{"compound": "LaAgIn2 (010)", "space_group": "#63", "system": "Ag termination above 2 In", "method": "r2SCAN meta-GGA", "surface energy [J/m2]": 0.74}
{"compound": "CrAmOS2", "space_group": "#12", "method": "r2SCAN meta-GGA", "magnetisation [T]": 1.27}